Computed values

formula & space group & method & remark & result \\
\hline
Pnma Ir2Si(010) on R-3m LaSb5O12(10-14) & - & r2SCAN+rVV10 & - & shortest distance across 1.60 Å; interface dipole -0.09 eV \\
YSn2 & Cmcm & DFT (r2SCAN) & metallic, and in good metals electrons carry most of the heat & electronic thermal conductivity by Wiedemann Franz at 300 K 35 W/(m K); bulk over shear modulus 1.55; longitudinal sound speed 4.12 km/s; transverse sound speed 2.43 km/s; mean sound speed 2.69 km/s; Debye temperature 269 K; minimum lattice thermal conductivity 0.56 W/(m K) \\